First-principles data

r²SCAN shifted to the HSE06 gap run on Ba2NpO2N2 in I4/mmm finished: refractive index at 589 nm (across c) = 2.81, refractive index at 589 nm (along c) = 2.47